First-principles data

1. HfO2 in Pca21, #29: DFT-PBEsol cell volume 131.8 Å³, number of atoms in the cell 12
2. Gd3As2Bi in P-3m1, #164: HISS cell volume (6 atoms) 165.6 Å³
3. chalcopyrite ZnSiP2 in I-42d, #122: DFT-PBEsol cell volume 299.3 Å³, number of atoms in the cell 16
4. Pd2Hf in P6/mmm, #191: r2SCAN+SOC cell volume (3 atoms) 50.67 Å³
5. PbBa2BrF5 in P4mm, #99: r2SCAN+rVV10 cell volume (9 atoms) 179.8 Å³
6. Cu3Rh2Mo3 in R32, #155: MACE-MPA-0 (machine-learned potential) cell volume (hexagonal axes) 342.5 Å³, number of formula units Z 3
7. BaErAgSe3 in Cmcm: r2SCAN+rVV10 cell volume 630.2 Å³, number of formula units Z 4
8. MoTaHf2Ge2 in Pmc21, #26: DFT-PBEsol cell volume 207.3 Å³, number of formula units Z 2
9. Zr3Mn4Si6 in I4/mmm, #139: DFT-PBE cell volume 395.2 Å³, number of atoms in the cell 26
10. AlCuMg in Cmcm, #63: DFT-PBEsol cell volume (Z = 4) 194.0 Å³
11. Sn2Mg4Ca in P42/mnm, #136: DFT-r2SCAN cell volume (Z = 2) 354.3 Å³, volume per atom 25.31 Å³
12. CsYO2 in P63/mmc, #194: MACE-MPA-0 (machine-learned potential) cell volume 171.3 Å³, number of formula units Z 2
13. PbPd2Dy5 in I4/mcm, #140: DFT-r2SCAN cell volume (Z = 4) 822.1 Å³, volume per atom 25.69 Å³
14. gurimite (V2Ba3O8): DFT-r2SCAN cell volume (hexagonal axes, 39 atoms) 619.7 Å³, volume per atom 15.89 Å³
15. NiPtGe2 in Pmc21, #26: DFT (LDA) cell volume 114.1 Å³, number of formula units Z 2
16. TiO2 in P3121, #152: rigid-ion Morse (force field) cell volume (Z = 3) 172.7 Å³
17. Zn6Sn in R-3m: DFT-r2SCAN cell volume (hexagonal axes, 21 atoms) 357.3 Å³
18. BiLi3O4 in I-42m, #121: r2SCAN-L cell volume 189.2 Å³, number of atoms in the cell 16, volume per atom 11.82 Å³
19. Mg3SSeTe in Imm2, #44: DFT-PBE cell volume 333.7 Å³, number of atoms in the cell 12, volume per atom 27.81 Å³
20. MgNa2F4 in Pbam, #55: DFT-r2SCAN cell volume 163.7 Å³, number of formula units Z 2, volume per atom 11.69 Å³
21. La2CuTe4 in P21: r2SCAN+rVV10 cell volume (14 atoms) 427.1 Å³, volume per atom 30.51 Å³
22. Sn2HfO6 in Pmn21, #31: r2SCAN+rVV10 cell volume (36 atoms) 437.8 Å³
23. Ir7Ru3 in C2/m, #12: DFT-r2SCAN cell volume (20 atoms) 279.6 Å³, volume per atom 13.98 Å³
24. In3Au4Zn in P4/mmm: DFT-r2SCAN cell volume (8 atoms) 153.3 Å³, volume per atom 19.16 Å³
25. Sr2RuSi in R3m: r2SCAN+rVV10 cell volume (hexagonal axes) 368.9 Å³, number of formula units Z 3
26. GaIn2YN4 in Pmm2, #25: DFT (LDA) cell volume (8 atoms) 116.0 Å³
27. Cu2Pt in I4/mmm, #139: DFT-PBE cell volume (6 atoms) 79.26 Å³
28. Ag2MgSnS4 in P-4: DFT-r2SCAN cell volume 244.8 Å³, number of atoms in the cell 8
29. PdSeS in Pc, #7: r2SCAN+rVV10 cell volume (Z = 2) 123.5 Å³
30. CdCl2 in R-3m, #166: SevenNet-l3i5+D3(BJ) (machine-learned potential) cell volume (hexagonal axes, 9 atoms) 223.8 Å³
31. pyrite FeS2 in Pa-3, #205: AM05 cell volume 150.0 Å³, number of atoms in the cell 12
32. YCl in R-3m, #166: rev-vdW-DF2 cell volume (hexagonal axes, Z = 6) 330.1 Å³, volume per atom 27.51 Å³